Simulation summary

formula	space group	case	functional	remark	net spin moment [μ_B/atom]
Mn2RuAl3	P4/mmm	-	r²SCAN+rVV10	-	1.02
Fe1 Hf1 V1	Imma, orthorhombic	-	r²SCAN	-	0.16
Ca2 Mg1 O6 Pt1	C2/m, monoclinic	-	r²SCAN	-	0.20
Ge2 Pa3 Si9 Y3	Pmma, orthorhombic	-	r²SCAN	-	0.00
Cd1 Lu2 O4	Fd-3m, cubic	-	r²SCAN	-	0.00
Li2 O3 Re1	R-3c, rhombohedral	-	GGA-PBEsol	not the ground state	0.12
Sn1 Ta1	Imm2, orthorhombic	-	r²SCAN	-	0.00
Ni2 O7 P2	Fdd2, orthorhombic	-	r²SCAN+U	-	0.00
CsTmO2	R-3m	-	HSE	-	0.50
Ga1 Ni1 Pd1 Ti1	F-43m, cubic	in the TiPdNiAl lattice	AM05	-	0.00
Cl6 Ni1 Pb2	P2<sub>1</sub>/c, monoclinic	-	r²SCAN+U+rVV10	-	0.00
Gd2 Li1 O6 Rh1	P2<sub>1</sub>/c, monoclinic	-	r²SCAN	-	1.20